DFT results

Tl4Cl3Br in Pmmm by MACE-MPA-0 (machine-learned potential) -> unit cell volume 245.4 Å³, number of formula units Z 1
calcium copper oxide CaCu<sub>2</sub>O<sub>3</sub> in Cmmm by DFT (PBEsol) -> conventional cell volume 140.5 Å³, number of atoms in the cell 12, volume per atom 11.71 Å³
Mg4SnPbP4 in I-42m by PW91 -> cell volume 437.4 Å³, number of atoms in the cell 20, volume per atom 21.87 Å³
La<sub>2</sub>Co<sub>3</sub>Ru intermetallic in C2/m by DFT (r2SCAN) -> volume of the conventional unit cell (12 atoms) 211.7 Å³
calcium zinc arsenide CaZn<sub>2</sub>As<sub>2</sub> in P-3m1 by PET-OMAD-S+D3(BJ) (machine-learned potential) -> volume of the conventional unit cell 97.15 Å³, number of formula units Z 1
Ba2CuAgNi2F12 in C2 by PET-OMat-S+D3(BJ) (machine-learned potential) -> unit cell volume (Z = 2) 582.8 Å³, volume per atom 16.19 Å³
bismuth iron aluminum oxide Bi<sub>2</sub>FeAlO<sub>6</sub> in P4/mmm by DFT (r2SCAN) (remark: doubtful) -> volume of the unit cell 112.1 Å³, number of formula units Z 1
Sr<sub>2</sub>NiCu intermetallic in Amm2 by DFT (r2SCAN) -> cell volume (8 atoms) 215.6 Å³